| crystal | symmetry | functional | result |
|---|---|---|---|
| monoclinic AuIn3 | C2/m, No. 12 | DFT-PBEsol | cell volume (8 atoms) 186.7 Å³ |
| tetragonal yttrium niobate | - | r2SCAN+rVV10 | cell volume 293.5 Å³; number of atoms in the cell 24 |
| tetragonal cesium silver antimony chloride | I4/mmm, No. 139 | DFT-PBEsol | cell volume 589.8 Å³; number of formula units Z 2 |
| monoclinic Hf2ZrSe6 | Cm, No. 8 | mBEEF | cell volume (Z = 2) 472.6 Å³ |
| MgCl2 | Pnnm | DFT (LDA) | cell volume 121.7 Å³; number of atoms in the cell 6; volume per atom 20.29 Å³ |
| trigonal NbTi4Mo | P3m1, No. 156 | r2SCAN+rVV10 | cell volume (6 atoms) 99.81 Å³; volume per atom 16.63 Å³ |
| cubic cadmium stannate | Fd-3m, No. 227 | DFT-PBEsol | cell volume (56 atoms) 778.9 Å³ |
| monoclinic Ag7Ni | C2/m, No. 12 | DFT-PBEsol | cell volume 253.6 Å³; number of atoms in the cell 16 |